DFT results

NaZnSb (P4/nmm) | PBEsol | conventional cell volume 143.0 Å³ | number of formula units Z 2
Ir4SiGe (P-6m2) | PBEsol | unit cell volume 83.28 Å³ | number of formula units Z 1 | volume per atom 13.88 Å³
SiO2 (silicon(IV) oxide) (Ima2) | non-SCC DFTB (tight binding) | volume of the conventional unit cell (Z = 8) 402.5 Å³
Sc2Cu2In (P4/mbm) | LAK | unit cell volume 188.1 Å³ | number of atoms in the cell 10
Rb12Zr6AsF33 (P1) | r2SCAN | volume of the conventional unit cell (Z = 1) 961.5 Å³
dolomite (calcium magnesium dicarbonate) | PET-OMat (a learned potential that was trained on PBE), at its own relaxed structure and not DFT's | cell volume (hexagonal axes, 30 atoms) 331.8 Å³
Cu3TaS3Te (R3m) | PET-OMat-S (machine-learned potential) | conventional cell volume (hexagonal axes) 535.8 Å³ | number of formula units Z 3
TiRuAgPt (Pmmm) | r2SCAN | volume of the conventional unit cell (4 atoms) 60.14 Å³ | volume per atom 15.04 Å³
LaCuP (P-6m2) | r2SCAN | unit cell volume (3 atoms) 60.30 Å³
YMn6Sn6 (Y166) (P6/mmm) | r²SCAN+rVV10 | conventional cell volume 249.7 Å³ | number of formula units Z 1
θ-dinickel silicide (P6_3/mmc) | HSE06 | unit-cell volume 63.74 Å³ | number of formula units Z 2
TiTe4 (P4/mcc) | PET-OMAD-S (machine-learned potential) | cell volume 284.4 Å³ | number of atoms in the cell 10
ZnSiO3 (zinc metasilicate) (R32) | PBEsol | volume of the conventional unit cell (hexagonal axes) 267.4 Å³ | number of atoms in the cell 30
KNa2P (Pmmn) | PBEsol | volume of the unit cell (Z = 2) 219.7 Å³
ZnHg3STe3 (R3m) | PBEsol | unit-cell volume (hexagonal axes) 734.4 Å³ | number of formula units Z 3
Cs2WO4 (caesium tungstate) (Pnma) | r2SCAN | unit cell volume 657.2 Å³ | number of atoms in the cell 28
Cu8Cd3AlSn3MoSe12S4 (Pm) | r2SCAN | unit-cell volume (32 atoms) 738.2 Å³
TaGa2Al3 (P-4m2) | TM | unit-cell volume 98.59 Å³ | number of formula units Z 1 | volume per atom 16.43 Å³
CoRh (Pnma) | PBEsol | volume of the unit cell 96.88 Å³ | number of formula units Z 4
Pt4NiCu5 (P4/mmm) | PET-OMat-S (machine-learned potential) | cell volume 133.1 Å³ | number of atoms in the cell 10
RbBiF6 (rubidium hexafluorobismuthate) (R-3) | r2SCAN | cell volume V (hexagonal axes) 401.0 Å³ | number of formula units Z 3
ordered In0.5Ga0.5Se0.5S0.5 (P-3m1) | vdW-DF3-opt2 | volume of the unit cell (8 atoms) 205.5 Å³
Sr9Ir5O24 (R-3c) | r2SCAN | unit cell volume (hexagonal axes) 3153 Å³ | number of atoms in the cell 228 | volume per atom 13.83 Å³
Mg2AlIn3Te8 (C2) | r2SCAN | cell volume 988.0 Å³ | number of formula units Z 2 | volume per atom 35.28 Å³